## PbZnTi2O6 [R3]
DFT-r2SCAN results
volume of the conventional unit cell (hexagonal axes, 30 atoms): 344.4 Å³
volume per atom: 11.48 Å³

## HfZr₃Sb₂ [P1]
optPBE-vdW results
cell volume V: 274.3 Å³
number of formula units Z: 2
volume per atom: 22.86 Å³